DFT results

Crystal	Symmetry	Method	Result
CsSrTlCl₆	P312, #149	PET-MAD-S 1.6+D3(BJ) (machine-learned potential)	cell volume V (9 atoms) 334.5 Å³
Ru₈B₇P	Pmm2, #25	r2SCAN meta-GGA	cell volume V (16 atoms) 167.8 Å³
CuAu₂AsTe₄	I-42m, #121	r2SCAN+rVV10	cell volume V (Z = 2) 461.1 Å³
Sr₂TiSnO₆	P4/mmm, #123	SevenNet-l3i5+D3(BJ) (machine-learned potential)	cell volume V 128.2 Å³; number of atoms in the cell 10; volume per atom 12.82 Å³
L12 zirconium trialuminide	-	r2SCAN+rVV10	cell volume V (4 atoms) 67.75 Å³; volume per atom 16.94 Å³
Rb₄Pu₃SnTe₈	R-3m, #166	r2SCAN+rVV10	cell volume V (hexagonal axes) 1836 Å³; number of formula units Z 3
hexagonal perovskite rubidium nickel trichloride	-	GGA-PBE	cell volume V (Z = 2) 260.2 Å³
B19 VPt	-	r2SCAN meta-GGA	cell volume V 56.21 Å³; number of atoms in the cell 4
Hf₃WO₈	Pmmm, #47	MACE-MPA-0 (machine-learned potential)	cell volume V (12 atoms) 130.2 Å³; volume per atom 10.85 Å³
W2B2C	P63/mmc	r2SCAN meta-GGA	cell volume V 98.80 Å³; number of formula units Z 2
Nd₃Ga₃Ge₂O₁₀S₃	P-62c, #190	PBE0	cell volume V 646.0 Å³; number of formula units Z 2
GaAlSeS	P3m1	PBE+D3(BJ)	cell volume V (8 atoms) 183.6 Å³
Ba₂ZnSbO₆	Fm-3m, #225	GGA-PBEsol	cell volume V (40 atoms) 541.4 Å³; volume per atom 13.53 Å³
CrV₃O₆F₂	Amm2, #38	PBE+U	cell volume V (48 atoms) 529.9 Å³
VTi₂Se₆	R-3, #148	r2SCAN+D3(BJ)-ATM	cell volume V (hexagonal axes, Z = 3) 578.9 Å³